Computed values

1. La6As2PSe3 [C2/m]: r²SCAN+rVV10 energy above hull 0.0 meV/atom, cohesive energy 5.71 eV/atom, states at Fermi level 0.39 per eV per atom, unenhanced Sommerfeld coefficient 11.2 mJ/(mol K²), density 6.08 g/cm³
2. IrMgAs [#189]: r²SCAN energy above hull 80 meV/atom, cohesive energy 4.38 eV/atom, states at Fermi level 0.22 per eV per atom, unenhanced Sommerfeld coefficient 1.59 mJ/(mol K²), density 10.05 g/cm³, formation energy with spin-orbit coupling -0.470 eV/atom